First-principles data

- KFe2Se3 [Cmcm]: DFT-r2SCAN mean-field ordering temperature 1750 K, θ_CW -1260 K, magnon bandwidth 271 meV, largest spin-wave velocity 85 km/s
- rhombohedral Ca₂Hf₇O₁₆ [R3̄], vanadium atom occupying a hafnium lattice site, site 3a at 0 0 0: r2SCAN with HSE06 band edges (remark: further charges may be stable) free-to-bound emission linewidth at 300 K (hole capture in charge state -1) 0.67 eV
- monoclinic ScAl₂BN₄ [Pm]: DFT-PBEsol cell volume per atom 10.2 Å³ per atom
- tetragonal RuRh₆Pd [P4/mmm]: DFT-r2SCAN shear modulus 154 GPa, modulus of elasticity 390 GPa, Poisson's ratio 0.26, ρ 12.4 g/cc, B 275 GPa, universal anisotropy index (5G_V/G_R + K_V/K_R − 6) 0.28
- cubic Mg₂Ge(110)/cubic BP(110) heterostructure: r2SCAN+rVV10 with HSE06 band edges E_v(Mg₂Ge) - E_v(BP) 0.702 eV, E_c(Mg₂Ge) - E_c(BP) -0.827 eV
- MgO, iron in an interstitial position: DD-RSH-CAM (remark: further charges may be stable) (2+/3+) charge transition level above the VBM 2.61 eV, (2+/3+) charge transition level below the CBM 5.96 eV, (+/2+) charge transition level above the VBM 5.64 eV, (+/2+) charge transition level below the CBM 2.93 eV
- monoclinic Cu₂TiF₈ [C2/m]: r2SCAN shifted to the HSE06 gap long-wavelength limit of the optical refractive index n_∞ 1.62, ε_∞ 2.61, RI at 589 nm 1.64, long-wavelength refractive-index anisotropy 0.034, birefringence Δn at 589 nm 0.025, Abbe number 36
- tetragonal Sr₂TiTaO₆ [P4/mmm]: r2SCAN+U computed E_g^SOC 0.00 eV
- triclinic BaGaSi₅O₂N₇ [P1]: DFT-r2SCAN magnetic moment per atom 0.00 Bohr magnetons per atom
- orthorhombic Y₂Rh₂ZnAl [Ibam]: DFT-r2SCAN average net Bader charge per Y atom 1.62 e, average net Bader charge per Rh atom -2.38 e, average net Bader charge per Zn atom -0.04 e, average net Bader charge per Al atom 1.56 e
- hexagonal CSe₂ [P6₃/mmc]: MACE-MPA-0 (machine-learned potential) (remark: doubtful: it includes the strain energy of another functional's geometry) total-energy difference E − E_R3̄c 912.5 meV per atom
- orthorhombic CaGa₂Te₄ [Cccm], at 300 K: r2SCAN+rVV10 a-axis phonon thermal conductivity κ_ph 2.3 W m-1 K-1, lattice thermal conductivity κ_l in the b direction 1.1 W m-1 K-1, c-axis phonon thermal conductivity k_ph 1.1 W m-1 K-1
- orthorhombic Y₂ScSe₄ [Imma]: r2SCAN+rVV10 elastic tensor component C11 101 GPa, elastic tensor component C12 48.8 GPa, elastic tensor component C13 22.4 GPa, elastic tensor component C22 122 GPa, elastic tensor component C23 19.9 GPa, elastic tensor component C33 156 GPa
- monoclinic BaSrCa₂Zn₄Si₄ [C2/m]: DFT-r2SCAN ρ 4.054 g/cc, average nearest-neighbor distance ⟨d_NN⟩ 2.726 Å, a 19.19 Å, cell length b 4.258 Å, unit-cell edge length c 7.370 Å, conventional unit cell angle β 112.5 degrees
- triclinic C₂₂H₁₂N₆NiS₄ [P1̄]: DFT-HSE06 computed bandgap energy 0.41 eV
- AlN, complex of a magnesium atom occupying an aluminum lattice site and a missing nitrogen atom: PBE0 pair binding energy (positive if bound) for Mg_Al[−] + v_N[3+] → (Mg_Al–v_N)[2+] 2.12 eV, pair binding energy (positive if bound) for Mg_Al[−] + v_N[2+] → (Mg_Al–v_N)[+] 1.74 eV, pair binding energy (positive if bound) for Mg_Al[−] + v_N[+] → (Mg_Al–v_N)[0] 1.20 eV, pair binding energy (positive if bound) for Mg_Al[−] + v_N[0] → (Mg_Al–v_N)[−] 0.59 eV, pair binding energy (positive if bound) for Mg_Al[−] + v_N[−] → (Mg_Al–v_N)[2−] -0.05 eV
- VNi14In [P4/mmm]: r2SCAN + spin-orbit coupling μ_orb of V (spins ∥ c) -0.018 μ_B, m_orb(V) for M ∥ a -0.008 μ_B
- rhombohedral SrMg₃(CO₃)₄ [R32]: DFT-r2SCAN valence-band hole effective mass within the ab plane 18 m_0
- trigonal MgZn₇O₈(101̄0) slab [P3m1], outermost layer Zn₂O₂, subsurface MgZnO₂, from the bulk band edges: DFT-HSE06 surface electron affinity (EA) 4.30 eV
- Y–CdZnTe₂(110) interface: r2SCAN with HSE06 band edges (remark: this method failed a lab check: a barrier's change between two contacts on one III–V crystal; this method failed a lab check: a barrier's change between two nitrides or other such compounds on Si or Ge) n-type Schottky barrier height 0.0902 eV, p-type Schottky barrier height 1.39 eV
- monoclinic BaSr₅SSe₃Te₂ [Cm], -0.8% uniaxial strain along [100]: DFT-PBEsol elastic strain energy 0.526 meV per atom, uniaxial normal stress (compression negative) -0.662 GPa
- orthorhombic SrCa₂Te₃ [Immm], hydrogen in an interstitial position, in the growth that favours it most: r2SCAN+rVV10 with HSE06 band edges ΔE_f(q = +1) with the Fermi energy at the VBM 1.09 eV, ΔE_f(q = -1) with the Fermi energy at the VBM 3.19 eV
- triclinic Fe₂InSnO₆ [P1], at 600 K: r2SCAN+U single-grain lattice thermal conductivity κ_l (a axis, 100 nm grain) 3.0 W m-1 K-1, b-axis lattice thermal conductivity of a single 100 nm grain 3.2 W m-1 K-1, κ_L along c in a single 100 nm grain 3.0 W m-1 K-1
- monoclinic Ni₂Te₃Se [C2/m]: r2SCAN+rVV10 free-carrier plasma frequency 4.14 eV, v_F,rms 5.42 ×10⁵ m/s, λ × ρ_0 16.6 ×10⁻¹⁶ Ω m², lowest plasma frequency ω_p 4.03 eV, largest principal plasma frequency 4.24 eV, ρλ product along the best axis 15.9 ×10⁻¹⁶ Ω m²